First-principles data

Formula & Symmetry & System & Method & Remark & κ$_{l}$,avg (300 K, BTE, r2SCAN+U, mass of one element modified) [W/m-K] & Maximum directional κ$_{lat}$ at T = 300 K from the phonon BTE with r²SCAN+U force constants and an artificial mass for one element [W/m-K] & r2SCAN+U BTE phonon thermal conductivity κ$_{ph}$ in the direction of poorest heat conduction at 300 K, with one element's atomic mass changed [W/m-K] & κ$_{L}$,max/κ$_{L}$,min at 300 K with the mass of one element modified (r²SCAN+U, BTE) & Average isotopically pure lattice thermal conductivity at 300 K (BTE, r2SCAN+U, atomic mass of one element modified) [W/m-K] & a-axis lattice thermal conductivity at 300 K (BTE, r2SCAN+U, atomic mass of one element modified) [W/m-K] \\
\hline
LiNiSnO$_{4}$ & Imma, #74 & temperature: 300, grain: 20, mass of: Li, mass: 1.0 & Boltzmann equation in r²SCAN+U, with Li's mass set to 1 & without scattering by spins & 14.45 & 16.29 & 12.27 & 1.33 & 14.92 & 16.29 \\